Computed values

| Formula | Symmetry | Theory | Total magnetic moment per atom [Bohr magnetons per atom] |
|---|---|---|---|
| SnVO₄ | I4₁md | DFT-PBEsol | 0.17 |